Computed values

r2SCAN+rVV10 gives Y6SbAs2Te3 (C2/m) a bulk modulus B_0 of 71 GPa. DD-RSH-CAM predicts that O vacancy in La2SiO5 (C2/c) (site 4e at 0 0.25 0.25) (remark: further charges may be stable) has an ε(2+/+) − E_v of 4.80 eV, an E_c − ε(2+/+) of 2.50 eV, an ε(+/0) − E_v of 5.20 eV and an E_c − ε(+/0) of 2.09 eV.